Simulation summary

tetragonal MnNi₂Pd (No. 123) / DFT-r2SCAN / cell volume V (4 atoms) 49.88 Å³
tetragonal CsHf₆Te₂Se₂ (No. 99) / r²SCAN+rVV10 / cell volume V (Z = 1) 301.2 Å³
orthorhombic TaNbN₂ (No. 51) / SevenNet-l3i5 (machine-learned potential) / cell volume V (8 atoms) 86.99 Å³
cubic Zn₆TiO₈ (No. 225) / PET-OMat-S (machine-learned potential) / cell volume V (60 atoms) 649.1 Å³ / volume per atom 10.82 Å³